Calculated properties

When NaCl-type AsTm is calculated with optB88-vdW, the cell volume is 187.6 Å³, the number of atoms in the cell is 8 and the volume per atom is 23.45 Å³.